DFT results

ThHfSe4 [P2/m, monoclinic] by r2SCAN+rVV10 -> volume of the unit cell (Z = 1) 174.5 Å³, volume per atom 29.08 Å³